First-principles data

formula & symmetry & method & separation of the two highest valence bands in the VBM spin channel [eV] \\
\hline
spiroffite (Mn2Te3O8) & - & r2SCAN+U & 0.00 \\
Rb2BiUTe4 & P2/m & r2SCAN+rVV10 & 0.01 \\